{"compound": "Ca2Pt3AuGa4", "space_group": "P-4m2", "method": "r2SCAN", "absorptive part of the interband relative permittivity at 0.5 eV": 98, "absorptive part of the interband relative permittivity at 0.75 eV": 75, "absorptive part of the interband relative permittivity at 1 eV": 44, "absorptive part of the interband relative permittivity at 1.25 eV": 25, "absorptive part of the interband relative permittivity at 1.5 eV": 19, "absorptive part of the interband relative permittivity at 2 eV": 11}